DFT results

When CsCr₅S₈ (space group No. 12) (600 K) is calculated with r²SCAN, the median speed (heat carriers along the best direction) is 2.2 km/s and the median lifetime (heat carriers along the best direction) is 3.1 ps.
We ran r²SCAN on a tellurium-for-gallium substitution in a-O₀.₅₇₁₄In₀.₁₄₂₉Ga₀.₁₄₂₉Zn₀.₁₄₂₉ (site-averaged) (remark: the same calculation in HSE06 failed its lab check; a learned potential made the glass) and found that its transition level above valence band (+3/+2) is 0.89 eV, its transition level above valence band (+2/+1) is 0.25 eV and its transition level above valence band (+3/+1) is 0.57 eV.
We ran r²SCAN on NiMn₂O₆ (space group No. 162) and found that its Curie temperature is 657 K, its mean field temperature is 770 K, its Curie Weiss temperature is -271 K and its magnon bandwidth is 193 meV.
We ran rev-vdW-DF2 on Fe₂BiNbO₆ (space group No. 146) and found that its largest spin moment on one atom is 3.566 μB.
When La₃Ir₇Ga₂ (space group No. 166) is calculated with r²SCAN (remark: metallic, and in good metals electrons carry most of the heat), the bulk over shear modulus is 2.52, the longitudinal sound speed is 4.45 km/s, the transverse sound speed is 2.27 km/s, the mean sound speed is 2.54 km/s, the Debye temperature is 287 K and the minimum lattice thermal conductivity is 0.72 W/(m K).
When SrIrIn₃Ga (space group No. 51) is calculated with r²SCAN, the quadrupole coupling size (Ga) is 84.4 MHz and the highest NQR line (Ga) is 42.3 MHz.
When RbTlAu2I4 (space group I222) is calculated with r2SCAN+rVV10, the formation energy is -0.61 eV per atom.
When PbSc₂S₄ (space group No. 62) is calculated with r²SCAN, the formation energy is -1.76 eV per atom.
When Ca3Ag2 (space group P4/mbm) is calculated with r²SCAN, the reflectance (450 nm) is 67 %, the reflectance (550 nm) is 72 %, the reflectance (633 nm) is 76 % and the reflectance (650 nm) is 77 %.
We ran r²SCAN on Ca₅Ag₄Au (space group No. 123) and found that its absorption of a small sphere in water (400 to 700 nm) is 46 μm²/μm³ and its absorption of a small sphere in water (700 to 1350 nm) is 7.4 μm²/μm³.
When Mg₃Pd₂PtGa₃ (space group No. 189) is calculated with r²SCAN, the plasma frequency is 4.94 eV, the rms Fermi velocity is 7.84 ×10⁵ m/s, the resistivity times mean free path is 16.7 ×10⁻¹⁶ Ω m², the lowest plasma frequency is 4.61 eV, the highest plasma frequency is 5.56 eV and the resistivity times mean free path along best axis is 13.1 ×10⁻¹⁶ Ω m².
When (CH6N3)(BF4) (space group R3m) is calculated with r2SCAN+rVV10, the mean phonon frequency (C) is 1014 cm-1, the mean phonon frequency (H) is 1717 cm-1, the mean phonon frequency (B) is 903 cm-1, the mean phonon frequency (N) is 656 cm-1 and the mean phonon frequency (F) is 345 cm-1.
When Fe₂PtPdNi₄ (space group No. 25) is calculated with PBEsol+DMFT, the largest lasting moment of a d shell in the paramagnet is 2.737 μB and the largest instantaneous moment of a d shell is 2.903 μB.
We ran RPBE on a (010)-oriented NaNi₁₇CuIn₃₆Sn₅ surface (space group No. 1) and found that its adsorption energy of CO by RPBE is -1.32 eV and its adsorption energy of O less that of CO by RPBE is 1.66 eV.
We ran r²SCAN on V₄MoFe (space group No. 123) and found that its colour CIELAB (L*) is 82, its colour CIELAB (a*) is 0.00, its colour CIELAB (b*) is 3 and its colour CIELAB (C*) is 3.
When Ac5O4(TeO3)2I3 (space group C2/m) is calculated with r²SCAN, the formation energy is -2.74 eV per atom.
We ran r2SCAN+U on calcium ferrate(IV) (space group No. 74) and found that its colour CIELAB (L*) is 58, its colour CIELAB (a*) is -2, its colour CIELAB (b*) is -7 and its colour CIELAB (C*) is 7.
When VO(AsO4) (space group P21/c) is calculated with r2SCAN+rVV10, the rms displacement at 298 K (V, a) is 0.072 Å, the rms displacement at 298 K (V, b) is 0.089 Å, the rms displacement at 298 K (V, c) is 0.071 Å, the rms displacement at 298 K (As, a) is 0.063 Å, the rms displacement at 298 K (As, b) is 0.091 Å and the rms displacement at 298 K (As, c) is 0.063 Å.
We ran r²SCAN on Ba₃Se₂Te (space group No. 164) and found that its volume is 39.0 Å³ per atom.
When LaPdCd (space group No. 189) is calculated with r²SCAN, the absorption of a small sphere in water (400 to 700 nm) is 22 μm²/μm³ and the absorption of a small sphere in water (700 to 1350 nm) is 6.3 μm²/μm³.
We ran r²SCAN on a (112)-oriented LaAu₃In₄ surface (space group No. 123) (outermost layer Au, subsurface 2 In) and found that its outer atoms move out from slab middle (Au) is -0.57 Å.
We ran r2SCAN + SOC on La₃SbAsN (space group No. 11) and found that its valence spin splitting is 0.00 meV, its valence spin splitting coefficient α is 0.00 eV Å, its conduction spin splitting is 0.00 meV and its conduction spin splitting coefficient α is 0.00 eV Å.
When NH4HCO2 (space group Pc) is calculated with r2SCAN + SOC, the valence spin splitting is 0.00 meV and the conduction spin splitting is 0.00 meV.
When RhAgZn₆ (space group No. 25) is calculated with r²SCAN, the wavelength (dip in reflectance) is 470 nm and the reflectance (dip in reflectance) is 49 %.